Computed values

## IrNiBaSi2 [I-4m2, no. 119]
r²SCAN results
bulk modulus B_0: 73 GPa

## ordered ScAs0.75P0.25 [Cmmm, no. 65]
r²SCAN results
imaginary part of the interband dielectric function at 3 eV: 12
imaginary part of the interband dielectric function at 5 eV: 8.5